Crystal & Symmetry & Method & ΔE_mix vs. I4/mcm KHBr2 and I4/mcm CsHBr2 [meV/atom] \\
\hline
CsKH2Br4 & I422 & SCAN & 16.88 \\